r²SCAN run on tetragonal intermetallic RbKIn2Pb2 (P4mm, No. 99) finished: unit cell volume = 218.6 Å³, number of formula units Z = 1
r²SCAN run on tetragonal Ni14GaSi (nickel gallium silicide) (P4/mmm, No. 123) finished: unit cell volume (16 atoms) = 170.6 Å³
r²SCAN run on La2ZrIrAs2O2 (P-4m2) finished: unit cell volume (Z = 1) = 156.3 Å³, volume per atom = 19.54 Å³
PET-OMat-S (machine-learned potential) run on rhombohedral TiFeBiSrO6 (R3, No. 146) (remark: not the ground state) finished: unit cell volume (hexagonal axes, 30 atoms) = 382.8 Å³
PET-OMAD-S (machine-learned potential) run on orthorhombic CuInSnSe4 (copper indium tin selenide) (Imma, No. 74) finished: unit cell volume (28 atoms) = 662.7 Å³
vdW-DF3-opt2 run on rhombohedral intermetallic BaZn2Al (R-3m, No. 166) finished: unit cell volume (hexagonal axes, Z = 3) = 294.2 Å³
r2SCAN+rVV10 run on monoclinic Hf2MoWO10 (hafnium molybdenum tungsten oxide) (Cm, No. 8) finished: unit cell volume = 372.6 Å³, number of formula units Z = 2
r²SCAN run on Co3RhN (Pm-3m) finished: unit cell volume = 53.25 Å³, number of formula units Z = 1, volume per atom = 10.65 Å³